We ran PET-OMAD-S (machine-learned potential) on GaAlSbP (P3m1) and found that its unit cell volume (4 atoms) is 97.60 Å³.